Simulation summary

At the r2SCAN meta-GGA level, Sr2MgAg3 (space group Cm) (remark: metallic, and in good metals electrons carry most of the heat) shows a bulk over shear modulus of 2.58, a longitudinal sound speed of 3.31 km/s, a transverse sound speed of 1.68 km/s, a mean sound speed of 1.88 km/s, a Debye temperature of 187 K and a minimum lattice thermal conductivity of 0.42 W/(m K). At the r2SCAN+rVV10 level, Ag2MgSnTe4 (space group I-42m) shows a bulk over shear modulus of 3.52, a longitudinal sound speed of 3.29 km/s, a transverse sound speed of 1.49 km/s, a mean sound speed of 1.68 km/s, a Debye temperature of 156 K and a minimum lattice thermal conductivity of 0.34 W/(m K). At the r2SCAN+U level, BiNiRhO6 (space group P42nm) shows a bulk over shear modulus of 2.37, a longitudinal sound speed of 6.02 km/s, a transverse sound speed of 3.13 km/s, a mean sound speed of 3.50 km/s, a Debye temperature of 462 K and a minimum lattice thermal conductivity of 1.3 W/(m K). According to r2SCAN meta-GGA, the calcium platinum indium silicide Ca2Pt4InSi3 (space group P-4m2) (remark: metallic, and in good metals electrons carry most of the heat) has a bulk over shear modulus of 4.17, a longitudinal sound speed of 4.21 km/s, a transverse sound speed of 1.79 km/s, a mean sound speed of 2.03 km/s, a Debye temperature of 228 K and a minimum lattice thermal conductivity of 0.62 W/(m K). At the r2SCAN meta-GGA level, ordered Ta0.5Nb2.5Ru2 (space group C2/m) (remark: metallic, and in good metals electrons carry most of the heat) shows a bulk over shear modulus of 2.84, a longitudinal sound speed of 5.70 km/s, a transverse sound speed of 2.79 km/s, a mean sound speed of 3.14 km/s, a Debye temperature of 370 K and a minimum lattice thermal conductivity of 0.99 W/(m K). At the r2SCAN meta-GGA level, Gd4PdCd intermetallic (space group F-43m) (remark: metallic, and in good metals electrons carry most of the heat) shows a bulk over shear modulus of 2.27, a longitudinal sound speed of 3.19 km/s, a transverse sound speed of 1.68 km/s, a mean sound speed of 1.88 km/s, a Debye temperature of 185 K and a minimum lattice thermal conductivity of 0.40 W/(m K). At the r2SCAN meta-GGA level, Zr5Au4Al intermetallic (space group P4/mmm) (remark: metallic, and in good metals electrons carry most of the heat) shows a bulk over shear modulus of 3.12, a longitudinal sound speed of 3.98 km/s, a transverse sound speed of 1.88 km/s, a mean sound speed of 2.12 km/s, a Debye temperature of 235 K and a minimum lattice thermal conductivity of 0.60 W/(m K).